Computed values

According to r2SCAN+SOC, Ba2ZnHfS5 (Cmc21, orthorhombic) (remark: The undoped crystal's own electrons and holes change the coefficient by 10 μV/K or more up to 10¹⁸ per cm³ at 900 K, and the second set's often at heavier doping and lower temperature too. Those values hang on the gap, and on giving electrons and holes the same relaxation time. r2SCAN usually makes a gap too narrow. HSE06 gives these bands a gap of 1.90 eV) has an intrinsic S at T = 900 K (DOS scattering model) of -738 uV/K.